compound & space group & method & remark & Néel temperature excluding 4f moments [K] & magnetic ordering temperature in the mean-field approximation with 4f moments omitted [K] & magnon bandwidth [meV] & spin-wave velocity along the fastest direction [km s⁻¹] & min. magnon speed [km s⁻¹] \\
\hline
samarium cobalt silicide (SmCoSi) & No. 129 & r2SCAN & The state that began with all its spins parallel has moments of quite other sizes, and lies 13 meV per spin above this order in r2SCAN, which is far less than in the model. So its spins don't follow the model, and none of these values can be relied on & 59 & 88 & 410 & 100 & 57 \\